Task: estimate the r2SCAN+rVV10 result for amorphous In50Hf27Si17Ge6 oxide (remark: a learned potential made the glass; this method failed its lab check; its conductivities tend to be low).
Answer: κAF(600 K) 0.793 W/(m·K)

Task: estimate the r2SCAN+rVV10 result for amorphous Si57H26N17 at 2.455 g/cm³ (remark: a learned potential made the glass; this method failed its lab check; its conductivities tend to be low).
Answer: κAF(600 K) 0.791 W/(m·K)

Q: What does r2SCAN+rVV10 give for amorphous As13Se56S31 (remark: a learned potential made the glass; this method failed its lab check; its conductivities tend to be low)?
A: The κAF(100 K) is 0.123 W/(m·K), the κAF(150 K) is 0.128 W/(m·K), the κAF(200 K) is 0.131 W/(m·K), the κAF(250 K) is 0.132 W/(m·K), the κAF(400 K) is 0.133 W/(m·K) and the κAF(500 K) is 0.134 W/(m·K).

Task: estimate the r2SCAN+rVV10 result for amorphous 53HfO2·34ZrO2·13TiO2 (remark: a learned potential made the glass; this method failed its lab check; its conductivities tend to be low).
Answer: κAF(600 K) 1.06 W/(m·K)

Task: estimate the r2SCAN+rVV10 result for amorphous 37.9La2O3·57.1ZrO2·5Ta2O5 (remark: a learned potential made the glass; this method failed its lab check; its conductivities tend to be low).
Answer: κAF(600 K) 0.890 W/(m·K)

Task: estimate the r2SCAN+rVV10 result for an amorphous solid of 67.5% SiO2, 32.5% Na2O by moles (remark: a learned potential made the glass; this method failed its lab check; its conductivities tend to be low).
Answer: κAF(600 K) 0.825 W/(m·K)

Q: What does r2SCAN+rVV10 give for amorphous 47.1Ta2O5·33.8SiO2·19.1HfO2 (remark: a learned potential made the glass; this method failed its lab check; its conductivities tend to be low)?
A: The κAF(100 K) is 0.324 W/(m·K), the κAF(150 K) is 0.431 W/(m·K), the κAF(200 K) is 0.509 W/(m·K), the κAF(250 K) is 0.568 W/(m·K), the κAF(400 K) is 0.677 W/(m·K) and the κAF(500 K) is 0.716 W/(m·K).

Q: What does r2SCAN+rVV10 give for amorphous Sb24As10Te58Se8 (remark: a learned potential made the glass; this method failed its lab check; its conductivities tend to be low)?
A: The κAF(100 K) is 0.138 W/(m·K), the κAF(150 K) is 0.143 W/(m·K), the κAF(200 K) is 0.145 W/(m·K), the κAF(250 K) is 0.146 W/(m·K), the κAF(400 K) is 0.147 W/(m·K) and the κAF(500 K) is 0.148 W/(m·K).

Q: What does r2SCAN+rVV10 give for amorphous 67.1SiO2·15.5Al2O3·8.7B2O3·8.7TiO2 (remark: a learned potential made the glass; this method failed its lab check; its conductivities tend to be low)?
A: The κAF(100 K) is 0.426 W/(m·K), the κAF(150 K) is 0.593 W/(m·K), the κAF(200 K) is 0.710 W/(m·K), the κAF(250 K) is 0.794 W/(m·K), the κAF(400 K) is 0.942 W/(m·K) and the κAF(500 K) is 0.995 W/(m·K).

Task: estimate the r2SCAN+rVV10 result for amorphous 28.2Ta2O5·47.4SiO2·24.4HfO2 (remark: a learned potential made the glass; this method failed its lab check; its conductivities tend to be low).
Answer: κAF(600 K) 0.726 W/(m·K)

Task: estimate the r2SCAN+rVV10 result for amorphous 50.4Al2O3·40.6SiO2·9ZrO2 (remark: a learned potential made the glass; this method failed its lab check; its conductivities tend to be low).
Answer: κAF(600 K) 1.45 W/(m·K)

Q: What does r2SCAN+rVV10 give for amorphous Sn80Zr14Zn6 oxide (remark: a learned potential made the glass; this method failed its lab check; its conductivities tend to be low)?
A: The κAF(100 K) is 0.438 W/(m·K), the κAF(150 K) is 0.596 W/(m·K), the κAF(200 K) is 0.708 W/(m·K), the κAF(250 K) is 0.787 W/(m·K), the κAF(400 K) is 0.912 W/(m·K) and the κAF(500 K) is 0.950 W/(m·K).

Task: estimate the r2SCAN+rVV10 result for amorphous Sb49Te51 (remark: a learned potential made the glass; this method failed its lab check; its conductivities tend to be low).
Answer: κAF(600 K) 0.167 W/(m·K)

Q: What does r2SCAN+rVV10 give for amorphous Zr50Hf30La20 oxide (remark: a learned potential made the glass; this method failed its lab check; its conductivities tend to be low)?
A: The κAF(100 K) is 0.439 W/(m·K), the κAF(150 K) is 0.607 W/(m·K), the κAF(200 K) is 0.728 W/(m·K), the κAF(250 K) is 0.813 W/(m·K), the κAF(400 K) is 0.943 W/(m·K) and the κAF(500 K) is 0.983 W/(m·K).

Q: What does r2SCAN+rVV10 give for amorphous Zn35Si30W20Sn15 oxide (remark: a learned potential made the glass; this method failed its lab check; its conductivities tend to be low)?
A: The κAF(100 K) is 0.330 W/(m·K), the κAF(150 K) is 0.417 W/(m·K), the κAF(200 K) is 0.472 W/(m·K), the κAF(250 K) is 0.511 W/(m·K), the κAF(400 K) is 0.578 W/(m·K) and the κAF(500 K) is 0.602 W/(m·K).

Task: estimate the r2SCAN+rVV10 result for amorphous As14Sb25Se61 (remark: a learned potential made the glass; this method failed its lab check; its conductivities tend to be low).
Answer: κAF(100 K) 0.147 W/(m·K), κAF(150 K) 0.156 W/(m·K), κAF(200 K) 0.159 W/(m·K), κAF(250 K) 0.161 W/(m·K), κAF(400 K) 0.163 W/(m·K) and κAF(500 K) 0.164 W/(m·K)

Q: What does r2SCAN+rVV10 give for amorphous 65Ta2O5·35Al2O3 (remark: a learned potential made the glass; this method failed its lab check; its conductivities tend to be low)?
A: The κAF(600 K) is 0.873 W/(m·K).

Q: What does r2SCAN+rVV10 give for amorphous Si0.87Mg0.13O0.478N0.928 (remark: a learned potential made the glass; this method failed its lab check; its conductivities tend to be low)?
A: The κAF(100 K) is 0.482 W/(m·K), the κAF(150 K) is 0.761 W/(m·K), the κAF(200 K) is 0.972 W/(m·K), the κAF(250 K) is 1.13 W/(m·K), the κAF(400 K) is 1.40 W/(m·K) and the κAF(500 K) is 1.50 W/(m·K).

Task: estimate the r2SCAN+rVV10 result for amorphous 33.3SiO2·33.3SnO2·14.9In2O3·18.4ZnO (remark: a learned potential made the glass; this method failed its lab check; its conductivities tend to be low).
Answer: κAF(600 K) 0.768 W/(m·K)

Q: What does r2SCAN+rVV10 give for amorphous La66Ba34 oxide (remark: a learned potential made the glass; this method failed its lab check; its conductivities tend to be low)?
A: The κAF(100 K) is 0.395 W/(m·K), the κAF(150 K) is 0.493 W/(m·K), the κAF(200 K) is 0.550 W/(m·K), the κAF(250 K) is 0.585 W/(m·K), the κAF(400 K) is 0.632 W/(m·K) and the κAF(500 K) is 0.644 W/(m·K).

Task: estimate the r2SCAN+rVV10 result for amorphous Ge32S38Te30 (remark: a learned potential made the glass; this method failed its lab check; its conductivities tend to be low).
Answer: κAF(600 K) 0.153 W/(m·K)

Task: estimate the r2SCAN+rVV10 result for amorphous Si51Al39Zr10 oxynitride with 39% N (remark: a learned potential made the glass; this method failed its lab check; its conductivities tend to be low).
Answer: κAF(600 K) 1.37 W/(m·K)

Task: estimate the r2SCAN+rVV10 result for amorphous 93.6TiO2·6.4Bi2O3 (remark: a learned potential made the glass; this method failed its lab check; its conductivities tend to be low).
Answer: κAF(100 K) 0.475 W/(m·K), κAF(150 K) 0.709 W/(m·K), κAF(200 K) 0.881 W/(m·K), κAF(250 K) 1.00 W/(m·K), κAF(400 K) 1.20 W/(m·K) and κAF(500 K) 1.26 W/(m·K)

Q: What does r2SCAN+rVV10 give for amorphous In59Ga30Ge11 oxide (remark: a learned potential made the glass; this method failed its lab check; its conductivities tend to be low)?
A: The κAF(600 K) is 0.868 W/(m·K).